Calculated properties

Crystal	Symmetry	Theory	Result
C9H10N4O2S	P-1, No. 2	r²SCAN+rVV10 shifted to the HSE06 gap	n (λ = 589 nm, E at 52° to a) 1.65; refractive index n at 39° from [010] (λ = 589 nm) 2.18; refractive index n at 54° from [010] (λ = 589 nm) 3.69
TiNpSr2O6	C2/m, No. 12	r²SCAN shifted to the HSE06 gap	n (λ = 589 nm, E at 7° to a) 2.24; refractive index n along [010] at λ = 589 nm 2.27; refractive index n for 589 nm light polarised almost normal to the a–b plane 2.28